PBEsol+DMFT gives Heusler MnRu2Ga(110) (Fm-3m, No. 225) (film 4.2 angstroms in thickness) (remark: not the ground state) a largest long-lived d-shell local moment in the paramagnetic state of 3.755 μ_B and a maximum equal-time d-shell moment of 3.890 μ_B.

PBEsol+DMFT predicts that Vac_Co (q = 0) in Co1 Mg1 Ru1 V1 (F-43m, No. 216) (supercell of 32 atoms) has a largest long-lived d-shell local moment in the paramagnetic state of 0.196 μ_B and a maximum equal-time d-shell moment of 1.892 μ_B.

PBEsol+DMFT gives Co2 Pd1 Si2 (P3m1, No. 156) (with the lattice vectors of Co2NiSi2) a largest long-lived d-shell local moment in the paramagnetic state of 1.726 μ_B and a maximum equal-time d-shell moment of 1.908 μ_B.

PBEsol+DMFT predicts that Au1 Nb1 (P4/mmm, No. 123) (+1% equibiaxial strain in (001)) has a largest long-lived d-shell local moment in the paramagnetic state of 0.143 μ_B, a maximum equal-time d-shell moment of 1.764 μ_B and a quasiparticle mass renormalisation of 1.132.

PBEsol+DMFT gives K_Ba in cubic perovskite BaMoO3 (Pm-3m, No. 221) (with 12.5% potassium) a largest long-lived d-shell local moment in the paramagnetic state of 0.418 μ_B and a maximum equal-time d-shell moment of 1.756 μ_B.

PBEsol+DMFT predicts that Au1 Ni2 Sr2 (Immm, No. 71) has a largest long-lived d-shell local moment in the paramagnetic state of 0.123 μ_B, a maximum equal-time d-shell moment of 0.922 μ_B and a quasiparticle mass renormalisation of 1.398.

PBEsol+DMFT predicts that Fe1 Rh1 Zr2 (Fm-3m, No. 225) has a largest long-lived d-shell local moment in the paramagnetic state of 0.716 μ_B, a maximum equal-time d-shell moment of 1.869 μ_B and a quasiparticle mass renormalisation of 1.540.

PBEsol+DMFT predicts that Al3 Ti4 (P6/mmm, No. 191) has a largest long-lived d-shell local moment in the paramagnetic state of 0.160 μ_B, a maximum equal-time d-shell moment of 1.658 μ_B and a quasiparticle mass renormalisation of 1.194.